compound & symmetry & case & theory & result \\
\hline
zirconia (ZrO2) & P42/nmc & (100) face, terminated by half a layer of ZrO2, with ZrO2 beneath & r²SCAN & perpendicular relaxation of the outermost zirconium atoms away from the slab's central plane -0.32 Å; perpendicular relaxation of the outermost oxygen atoms away from the slab's central plane -0.08 Å \\
sphalerite zinc telluride & - & interstitial molybdenum & r²SCAN+rVV10 with HSE06 band edges & zero-phonon energy for hole capture at a centre of charge 0 1.29 eV; lattice relaxation energy for hole capture by the 0 charge state 0.20 eV; mean energy of the phonons coupled to hole capture by a centre of charge 0 17 meV; lower bound on the HR factor for hole capture at charge 0 11.5; classical energy barrier for hole capture by multiphonon emission at charge 0 1.47 eV; emission peak energy for radiative hole capture in charge state 0 1.09 eV \\